K₃Pa₂UN₆ (#12) was studied in r2SCAN meta-GGA, where its largest spin moment within a sphere equals 0.93 μB. Y₅Co₄ (#12) was studied in r2SCAN meta-GGA, where its largest spin moment within a sphere equals 1.45 μB. Within r2SCAN+U, Tl₄NpO₅ (#87) is found to have a largest spin moment within a sphere of 1.05 μB. rubidium copper trichloride (#15) was studied in r2SCAN+U+rVV10, where its largest spin moment within a sphere equals 0.59 μB and its best other order less best altermagnet equals -6.7 meV per magnetic atom. Hf2TiCo2Si3 (Cmcm) was studied in r2SCAN meta-GGA, where its largest spin moment within a sphere equals 0.71 μB and its best other order less best altermagnet equals -26 meV per magnetic atom. Within r2SCAN meta-GGA, Rb₂Rh₃S₄ (#69) is found to have a largest spin moment within a sphere of 0.71 μB. Within r2SCAN meta-GGA, Ta₆Mo₅Mn (#71) is found to have a largest spin moment within a sphere of 2.95 μB.